Calculations on Cs3BaMn2F9 in P-3m1, no. 164 with r2SCAN + spin-orbit coupling yield a MAE per unit volume of -0.018 MJ/m³ and a magnetocrystalline energy of -0.016 meV per magnetic atom.

With DFT (r2SCAN), we obtain for Ca3MgCu in P21/m, no. 11 an imaginary part of the interband dielectric function at 0.5 eV of 79, an imaginary part of the interband dielectric function at 0.75 eV of 45, an imaginary part of the interband dielectric function at 1 eV of 24, an imaginary part of the interband dielectric function at 1.25 eV of 16, an imaginary part of the interband dielectric function at 1.5 eV of 9.7 and an imaginary part of the interband dielectric function at 2 eV of 4.9.

Calculations on post-perovskite MgGeO3 (at 300 kelvin) with DFT (r2SCAN) yield a κ_L of 5.7 W/mK, a lattice thermal conductivity without isotope scattering of 5.7 W/mK, a phonon thermal conductivity κ_ph in grains of size 100 nm of 4.8 W/mK, a lattice heat diffusivity of 1.7 mm²/s, a ρc_v of 3.29 MJ/(m³ K) and a heat-capacity-weighted phonon–phonon linewidth in per cent of frequency of 5.3.

With HISS+SOC, we obtain for Hf4AsGaN2 in P-6m2 a calculated E_g of 0.00 eV.

Calculations on Co4Al3Si in P4/mmm, no. 123 with DFT (r2SCAN) yield an average DOS within approximately ±0.4 eV of the Fermi level of 0.318 states/eV per atom, a spin polarization near the Fermi level of 50.77 % and a largest on-site spin moment of 0.708 Bohr magnetons.

With hybrid DFT (HSE06), we obtain for the Sn_Te defect in P2Te2O9 in Cc, no. 9 (site 4a: 0.03 0.47 0.06) (remark: further charges may be stable) a (0/−2) thermodynamic transition level above the valence band edge of 3.33 eV and a (0/−2) thermodynamic transition level below the conduction band edge of 1.74 eV.

With r2SCAN+SOC, we obtain for LaTi2Mn3 in P4/mmm (remark: doubtful) an average DOS within approximately ±0.2 eV of the Fermi level of 0.884 states/eV per atom, a largest on-site spin moment of 3.236 Bohr magnetons and a maximum absolute site-resolved orbital moment m_orb of 0.009 Bohr magnetons.

With vdW-DF3-opt2, we obtain for ordered Ca0.5Sr0.5ZnSn in P-3m1, no. 164 an average DOS within approximately ±0.2 eV of the Fermi level of 0.207 states/eV per atom.

Calculations on WHfSi2 in Imm2, no. 44 with DFT (PBEsol) (remark: without LO-TO splitting) yield a highest optical phonon frequency at Γ of 413 cm-1.

Calculations on the Zr_Hf-Ca_Hf associate in monoclinic HfO2 in P21/c, no. 14 with DFT (r2SCAN) (remark: the host may rearrange around Ca_Hf–Zr_Hf(0)) yield a metastable (0/−1) thermodynamic transition level above the valence band edge of 0.54 eV.

With hybrid DFT (HSE06), we obtain for the Ga_Ta defect in amorphous Ta2O5 (site-averaged) (remark: this method missed its lab check; a learned potential made the glass; only 3 of 6 sites gave a value) a vertical defect level above E_v, charge state -4 to -3 of 2.17 eV and an E_c − E_vert(-4→-3) of 2.67 eV.

Calculations on Mg3Ni20P6 in Fm-3m, no. 225 with DFT (r2SCAN) yield a Ni 3d electron count per atom (filled states) of 8.9, a centroid of the occupied Ni 3d PDOS (E_F = 0) of -2.19 eV, a P 3p electron count per atom (filled states) of 3.9 and a centroid of the occupied P 3p PDOS (E_F = 0) of -6.17 eV.

With DFT (r2SCAN), we obtain for Rb2K3WO6 in C2/m a calculated E_g of 0.00 eV.

Calculations on Eu2NI in R-3m, no. 166 with hybrid DFT (HSE06) yield a calculated minimum direct energy gap of 0.85 eV.

Calculations on a random alloy of CuScxGa1−xO2 (x = 0.1) in R-3m, no. 166 with DFT (r2SCAN) yield a mixing enthalpy of 10.1 meV per atom, an interaction parameter Ω of 0.448 eV per shared site, a density of 6.11 g/cm³ and a volume expansion relative to Vegard's rule of 0.0 %.

With DFT (r2SCAN), we obtain for TiTaVRh in P4mm, no. 99 a bulk modulus B of 176 GPa.

With HSE06 + spin-orbit coupling, we obtain for Ba4P2O in Cmce, no. 64 a Seebeck coefficient along a at zero doping and T = 900 K of -596 μV/K and an intrinsic c-axis thermopower at 900 K of -578 μV/K.

With DFT (r2SCAN), we obtain for NbMnNi4 in C2/m, no. 12 an elastic modulus c44 of 129 GPa, an elastic modulus c55 of 72.0 GPa, an elastic modulus c66 of 114 GPa, an elastic modulus c15 of 21.0 GPa, an elastic modulus c25 of -8.8 GPa and an elastic modulus c35 of 2.8 GPa.

Calculations on Zr2Ni7 in C2/m, no. 12 with DFT (r2SCAN) yield an imaginary part of the interband dielectric function at 0.5 eV of 92, an imaginary part of the interband dielectric function at 0.75 eV of 66, an imaginary part of the interband dielectric function at 1 eV of 49, an imaginary part of the interband dielectric function at 1.25 eV of 41, an imaginary part of the interband dielectric function at 1.5 eV of 34 and an imaginary part of the interband dielectric function at 2 eV of 24.

Calculations on C4H5N3O2 in P1, no. 1 with rVV10 yield a lowest zone-centre optic mode frequency (negative when imaginary) of 80.95 cm-1.

With DFT (r2SCAN), we obtain for BaPd5Sb2 in Immm, no. 71 a principal component of the electric field gradient at the barium site of -3.34 ×10²¹ V/m², an EFG asymmetry parameter η at the Ba site of 0.01, a modulus of the barium nuclear quadrupole coupling e²Qq/h of 19.1 MHz, a highest nuclear quadrupole resonance frequency of barium of 9.54 MHz, a principal component of the electric field gradient at the antimony site of -18.7 ×10²¹ V/m² and an EFG asymmetry parameter η at the Sb site of 0.84.

With DFT (r2SCAN), we obtain for Rb2CaF4 in I4/mmm, no. 139 an energy spacing of the two uppermost valence bands of 0.00 eV.

With rev-vdW-DF2, we obtain for CV2 in P-3m1, no. 164 (remark: doubtful: the average over energy may be far from the value at the Fermi level itself, and can even change the other way) an average DOS within approximately ±0.4 eV of the Fermi level of 0.645 states/eV per atom.

Calculations on SrCa8Ir2 in C2/m with DFT (r2SCAN) yield a PDOS(E_F) of strontium 4d orbitals per eV per atom of Sr of 1.08, a PDOS(E_F) of calcium 3d orbitals per eV per atom of Ca of 0.44 and a PDOS(E_F) of iridium 5d orbitals per eV per atom of Ir of 0.21.

Calculations on electrons in ordered Mg0.75Cd0.25Te in P-43m, no. 215 with PBEsol on HSE06 bands + spin-orbit coupling yield a drift mobility at 300 K of 420 cm²/(V s), a 300 K thermoelectric weighted mobility (μ_W) of 32 cm²/(V s), a D(300 K) of 11 cm²/s, a transport relaxation time τ at 300 K of 45 fs, a relative contribution of the acoustic branches to electrical resistivity (nearest 5%) of 5 and a conductivity effective mass at 300 K of 0.19 mₑ.

With DFT (r2SCAN), we obtain for Hf2PtAg3 in P4mm, no. 99 a minimum Hf–Pt interatomic distance of 2.79 Å, a minimum Hf–Ag interatomic distance of 2.80 Å and a d_NN(Ag–Ag) of 2.84 Å.

With DFT (r2SCAN), we obtain for YZrIr4 in F-43m, no. 216 (remark: metallic, and in good metals electrons carry most of the heat) a K/μ of 2.13, a longitudinal sound velocity of 5.05 km s⁻¹, a S-wave velocity V_S of 2.71 km s⁻¹, an average acoustic velocity of 3.03 km s⁻¹, a θ_Debye of 349 K and a minimum phonon thermal conductivity of 0.87 W/mK.

With DFT (r2SCAN), we obtain for TiFeOs2Al2 in P-3m1, no. 164 an average energy of a set of vacancies of 2.14 eV.

With SCAN+rVV10, we obtain for ScAl3C3 in P63/mmc, no. 194 (remark: doubtful: the gap is so narrow that the bands may be inverted) a hole eff. mass (directional harmonic avg.) of 0.321 mₑ.

Calculations on ordered Mg0.5Cd0.5Te in Amm2, no. 38 (+3% [010] uniaxial strain) with SOGGA yield a mean atomic volume of 33.6 Å^3/atom.

With PET-MAD-S 1.6+D3(BJ) (machine-learned potential), we obtain for TiS3 in Cmcm, no. 63 (under biaxial strain of +1.5% in the (010) plane, other dimensions fixed) (remark: without LO-TO splitting) a highest optical phonon frequency at Γ of 573 cm-1. In experiments on unstrained TiS3 (P21/m), the highest zone-centre phonon is 559 cm⁻¹ (Ag diatomic S-S stretch, Raman).

Calculations on ZrAl4C4 in P-3m1, no. 164 with DFT (r2SCAN) yield an electron-phonon coupling parameter λ_ep of 0.23, a share of the total EPC constant due to the three lowest-frequency phonon branches of 20 %, a superconducting critical temperature T_c of 0.00 K, a superconducting critical temperature T_c (anisotropic calculation) of 0.15 K, a renormalized Sommerfeld coefficient γ_0(1 + λ_ep) of 2.8 mJ/(K² mol of formula units) and a sum of the spin-up and spin-down DOS at the Fermi energy of 0.11 per eV per atom.